{"formula": "TlCuO", "sg": "Cmcm", "xc": "DFT (r2SCAN)", "cell volume V (Z = 4) [Å³]": 227.6, "volume per atom [Å³]": 18.97}
{"formula": "Y2RhAu", "sg": "Amm2", "xc": "DFT (r2SCAN)", "cell volume V [Å³]": 179.4, "number of atoms in the cell": 8}
{"formula": "lutetium niobate", "sg": "P4̄m2, tetragonal", "xc": "PET-OMat-S (machine-learned potential)", "cell volume V [Å³]": 68.50, "number of atoms in the cell": 6}
{"formula": "IrNaS₂", "sg": "R3̄m, rhombohedral", "xc": "r2SCAN+rVV10", "cell volume V (hexagonal axes) [Å³]": 209.9, "number of formula units Z": 3}
{"formula": "TaSc₂B₆", "sg": "P6/mmm, hexagonal", "xc": "DFT (r2SCAN)", "cell volume V (9 atoms) [Å³]": 86.67, "volume per atom [Å³]": 9.630}
{"formula": "rocksalt zinc oxide", "xc": "SevenNet-l3i5 (machine-learned potential)", "cell volume V (Z = 4) [Å³]": 81.63, "volume per atom [Å³]": 10.20}
{"formula": "Nb₂HfSi₂C₅", "sg": "R3m, rhombohedral", "xc": "optPBE-vdW", "cell volume V (hexagonal axes) [Å³]": 397.7, "number of formula units Z": 3}
{"formula": "Ga₅Ru₆Pa₃", "sg": "Immm, orthorhombic", "xc": "DFT (r2SCAN)", "cell volume V [Å³]": 482.4, "number of atoms in the cell": 28, "volume per atom [Å³]": 17.23}
{"formula": "SnGaIn₁₀", "sg": "C2, monoclinic", "xc": "MACE-MPA-0 (machine-learned potential)", "cell volume V (24 atoms) [Å³]": 640.8, "volume per atom [Å³]": 26.70}
{"formula": "BaSrMg4Ag6", "sg": "P6/mmm", "xc": "hybrid DFT (HSE06)", "cell volume V [Å³]": 288.2, "number of formula units Z": 1}
{"formula": "aluminum selenide", "sg": "Imm2, orthorhombic", "xc": "r2SCAN+D4", "cell volume V [Å³]": 248.5, "number of formula units Z": 2}
{"formula": "Pb₂CGe", "sg": "R3m, rhombohedral", "xc": "DFT (r2SCAN)", "cell volume V (hexagonal axes, Z = 3) [Å³]": 302.4, "volume per atom [Å³]": 25.20}
{"formula": "fcc calcium", "xc": "MACE-MPA-0 (machine-learned potential)", "cell volume V [Å³]": 170.5, "number of atoms in the cell": 4}
{"formula": "Li15W4O20", "sg": "P-1", "xc": "r2SCAN+U", "cell volume V (Z = 2) [Å³]": 717.6}
{"formula": "Ti₃ZrMgS₈", "sg": "R3̄m, rhombohedral", "xc": "DFT (r2SCAN)", "cell volume V (hexagonal axes) [Å³]": 790.9, "number of atoms in the cell": 39}
{"formula": "Ba3Zr2O7", "sg": "I4/mmm", "xc": "r2SCAN+rVV10", "cell volume V [Å³]": 382.3, "number of formula units Z": 2, "volume per atom [Å³]": 15.93}
{"formula": "CuAu-ordered GaAs₀.₅Sb₀.₅", "xc": "revPBE+D3(BJ)", "cell volume V [Å³]": 101.9, "number of atoms in the cell": 4}
{"formula": "SrBr₂F₈", "sg": "I4̄, tetragonal", "xc": "r2SCAN+rVV10", "cell volume V (44 atoms) [Å³]": 670.6}
{"formula": "Zn₂Hg₂CdS₅", "sg": "Cm, monoclinic", "xc": "hybrid DFT (HSE06)", "cell volume V [Å³]": 466.3, "number of formula units Z": 2, "volume per atom [Å³]": 23.31}
{"formula": "trigonal selenium", "sg": "P3₁21, trigonal", "xc": "DFT (LDA)", "remark": "doubtful: it relaxed to a cell whose proportions differ from the given one's by over 8%", "cell volume V (3 atoms) [Å³]": 68.47}
{"formula": "bismuth trifluoride", "sg": "Fm3̄m, cubic", "xc": "DFT (r2SCAN)", "cell volume V [Å³]": 186.2, "number of atoms in the cell": 16}
{"formula": "PdIn2Br4Cl2", "sg": "I4/mmm", "xc": "r2SCAN-L", "cell volume V (Z = 2) [Å³]": 511.7}
{"formula": "PdNiCo₈Fe₃", "sg": "Cm, monoclinic", "xc": "EAM (force field)", "cell volume V [Å³]": 300.8, "number of atoms in the cell": 26, "volume per atom [Å³]": 11.57}
{"formula": "BiFeTa", "sg": "F4̄3m, cubic", "xc": "rSCAN", "cell volume V (12 atoms) [Å³]": 220.2, "volume per atom [Å³]": 18.35}